Simulation summary

r2SCAN meta-GGA run on Ca4AgZn3 in Pmm2 finished: unit cell volume (Z = 1) = 211.1 Å³
HISS run on Y2BiO2 in I4/mmm finished: unit cell volume = 200.8 Å³, number of formula units Z = 2, volume per atom = 20.08 Å³
vdW-DF3-opt1 run on monoclinic B2Br3I3 in Pm finished: unit cell volume = 266.0 Å³, number of formula units Z = 1
PET-OMat-S (machine-learned potential) run on In4AlAs3Sb2 in Imm2 finished: unit cell volume = 619.2 Å³, number of atoms in the cell = 20
DFT (PBEsol) run on monoclinic Cu3Ni3Sn2 in Pm finished: unit cell volume (Z = 1) = 104.3 Å³, volume per atom = 13.04 Å³
r²SCAN+rVV10 run on orthorhombic As2Sc5Te in Pnma finished: unit cell volume = 664.0 Å³, number of formula units Z = 4, volume per atom = 20.75 Å³
r2SCAN meta-GGA run on orthorhombic B4TiW in Immm finished: unit cell volume (Z = 2) = 102.6 Å³
rVV10 run on SiF4 in I-43m (remark: doubtful: two programs disagree under rVV10) finished: unit cell volume (10 atoms) = 150.4 Å³, volume per atom = 15.04 Å³